First-principles data

Formula  Functional  Total magnetic moment per formula unit [μB]
calcite-type GaBO₃  r²SCAN  0.00